DFT results

Task: estimate the r²SCAN result for Rh<sub>3</sub>MnCa<sub>2</sub>Ge<sub>4</sub> in #115.
Answer: B<sub>0</sub> 109 GPa

Task: estimate the HSE06 with spin–orbit coupling result for p-type transport in NbCu<sub>2</sub>KS<sub>4</sub> in #40.
Answer: thermopower S with 1e+18 carriers/cm³ at 900 K 769 μV/K, thermopower S with 1e+19 carriers/cm³ at 900 K 570 μV/K, thermopower S with 1e+20 carriers/cm³ at 900 K 373 μV/K and thermopower S with 1e+21 carriers/cm³ at 900 K 181 μV/K

Q: What does r²SCAN give for Al<sub>4</sub>BaAs<sub>2</sub>O<sub>12</sub> in #87 (at 600 K)?
A: The lattice heat conductivity is 5.9 W m-1 K-1, the k<sub>L</sub> (no isotope scattering) is 5.9 W m-1 K-1, the phonon thermal conductivity for a grain size of 100 nm is 4.6 W m-1 K-1, the lattice thermal diffusivity is 1.6 mm²/s, the C<sub>V</sub>/V is 3.56 MJ/(m³ K) and the heat-capacity-weighted anharmonic phonon linewidth as a percentage of frequency is 1.8.

Task: estimate the r2SCAN+rVV10 with HSE06 band edges result for N vacancy in LiAl(NH2)4 in P21/c (site 4e at 0.21 0.54 0.23, in equilibrium with the phases into which the crystal would decompose) (remark: further charges may be stable).
Answer: formation energy E<sub>f</sub> of the defect with charge +1 for a Fermi level at the top of the valence band -0.68 eV

Q: What does r²SCAN give for BaMg2IrIn in P4/mmm?
A: The net spin magnetisation including spin-orbit coupling is 0.27 μB per formula unit.

Task: estimate the HSE06 result for Pb<sub>2</sub>Sr<sub>6</sub>SO in #225.
Answer: formation energy per atom -1.4 eV atom⁻¹

Q: What does r²SCAN give for TaGaCaO<sub>5</sub> in #15?
A: The computed minimum direct band gap is 4.26 eV and the computed E<sub>gap</sub> with SO coupling is 4.18 eV.

Q: What does LDA+U+SOC give for CuAgMnSiS4 in I-4 (remark: doubtful: it includes the strain energy of another functional's geometry)?
A: The mixing energy relative to Cu<sub>2</sub>MnSiS<sub>4</sub> and Ag<sub>2</sub>MnSiS<sub>4</sub> in the I-42m structure is 0.729 meV per atom.